Simulation summary

r2SCAN, at 300 K with vibrations gives hexagonal Er1 Pm3 (P63/mmc, #194) a V(300 K) from r2SCAN with phonon contributions of 34.56 Å^3/atom. r2SCAN, at 300 K with vibrations predicts that hexagonal Al3 B1 S6 (P63, #173) has a V(300 K) from r2SCAN with phonon contributions of 23.22 Å^3/atom.